First-principles data

## Li1 Mn1 O9 P3 (space group P212121, No. 19)
r2SCAN+U results
total spin moment: 0.00 μB/formula unit

## Cd1 O4 Sc2 (space group Pnma, No. 62)
DFT-r2SCAN results
net moment per formula unit: 0.00 μB

## Bi1 Mo1 O22 Sr4 V6 (space group P1, No. 1)
DFT-r2SCAN results
magnetic moment: 0.00 μB per formula unit

## AlGe14As (space group R3m)
DFT-r2SCAN results
total magnetic moment: 0.00 μB/formula unit

## Cl1 Er1 O1 (space group R-3m, No. 166)
r2SCAN+rVV10 results
remark: 4f moments left out
total magnetic moment: 0.00 μB/formula unit

## Cr1 O4 Ta1 (space group Cmmm, No. 65)
DFT-r2SCAN results
remark: other calculations of this phase find no net moment
magnetic moment: 3.0 μB per formula unit

## BaGdO6I (space group P312)
DFT-PBEsol results
remark: another spin order may be lower
total magnetic moment: 7.00 μB per formula unit

## N6 Th1 Y5 (space group C2/m, No. 12)
DFT-r2SCAN results
total spin moment: 0.00 μB per formula unit

## Ge2 Mg1 Rh2 (space group P-3m1, No. 164)
DFT-HSE06 results
total spin moment: 0.00 μB/formula unit

## Fe3 Hf2 Si1 (space group P63/mmc, No. 194)
DFT-r2SCAN results
magnetic moment: 4.43 μB per formula unit

## Be2 Gd1 Rh2 (space group P-3m1, No. 164)
DFT-PBE results
magnetic moment: 0.00 μB/formula unit

## Co4Pt3Cu5 (space group Pmm2)
DFT-PBE results
remark: another spin order may be lower
total spin moment: 7.51 μB/formula unit

## CrRuIrGa (space group R3m)
HSEsol results
net magnetic moment per formula unit: 0.00 μB

## Ba1 N6 W3 (space group P63/mcm, No. 193)
DFT-r2SCAN results
magnetic moment per formula unit: 1.43 μB

## Cr1 Pt3 Se8 (space group C2/m, No. 12)
DFT (LDA) results
remark: another spin order may be lower
net moment: 2.68 μB/formula unit

## B9 Ca1 Cr1 Na2 P15 Re2 (space group Cm, No. 8)
DFT-HSE06 results
total magnetic moment per formula unit: 0.00 μB

## N4 V3 Zr1 (space group Cmmm, No. 65)
DFT-HSE06 results
remark: doubtful; another spin order may be lower
net magnetic moment: 2.18 μB/formula unit

## Cr5 Si1 (space group Cmmm, No. 65)
DFT-r2SCAN results
total magnetic moment: 0.00 μB per formula unit

## Au1 La1 Pb1 (space group P63mc, No. 186)
DFT-r2SCAN results
total magnetic moment per formula unit: 0.00 μB

## F5 Mo1 O1 Te2 (space group P-1, No. 2)
r2SCAN+rVV10 results
magnetic moment per formula unit: 0.00 μB

## SrCuBi (space group P63/mmc)
r2SCAN+rVV10 results
magnetic moment: 0.00 μB per formula unit

## La6Ir2O (space group P21/c)
r2SCAN+rVV10 results
total magnetic moment per formula unit: 0.00 μB

## Cs4 F6 Mg1 (space group R-3c, No. 167)
r2SCAN+rVV10 results
magnetic moment: 0.00 μB/formula unit

## Ba1 F2 S1 Sr1 (space group P4/nmm, No. 129)
r2SCAN+rVV10 results
net magnetic moment: 0.00 μB/formula unit